First-principles data

Ga32Al15AsO72 [P3]; r2SCAN; unit cell volume (120 atoms) 1121 Å³; volume per atom 9.340 Å³
BaSr2Mg [P4mm]; HSE06; unit cell volume 199.1 Å³; number of formula units Z 1
hexagonal yttrium orthoaluminate; LDA; unit cell volume 113.5 Å³; number of atoms in the cell 10
SrGa2O4 [Pnma]; r2SCAN; unit cell volume (28 atoms) 308.6 Å³
Cs4BaCl6 [R-3c]; r2SCAN; unit cell volume (hexagonal axes, 66 atoms) 2658 Å³; volume per atom 40.28 Å³
V2CAs MAX phase; SCAN; unit cell volume (Z = 2) 93.12 Å³
zinc-blende gallium(III) nitride [F-43m]; LAK; unit cell volume 94.25 Å³; number of atoms in the cell 8
InAl2Sb3 [Imm2]; PET-OMat-S (machine-learned potential); unit cell volume (12 atoms) 385.8 Å³
Ca2AgAl7 [P4mm]; PBEsol; unit cell volume (Z = 1) 202.7 Å³
CaCdGe [P4/nmm]; PBEsol; unit cell volume (6 atoms) 138.1 Å³
Li2SrTa2Te7 [I4/mmm]; r2SCAN; unit cell volume (Z = 2) 699.0 Å³
CsRhF7 [C2/m]; r2SCAN; unit cell volume 322.6 Å³; number of formula units Z 2